Task: estimate the r²SCAN+rVV10 result for Rb2GdTmS4 [P-3m1, trigonal].
Answer: formation energy per atom -2.16 eV per atom